DFT-r2SCAN gives Na4Ga3Ge3O12(BH4) in P-43n (at 300 kelvin) a lattice component of thermal conductivity (κl) of 3.9 W/m-K, an isotopically pure lattice thermal conductivity of 3.9 W/m-K, a lattice thermal conductivity at a grain size of 100 nm of 2.5 W/m-K, a thermal diffusivity due to phonons of 1.9 mm²/s and a constant-volume volumetric heat capacity ρc_v of 2.04 MJ/(m³ K).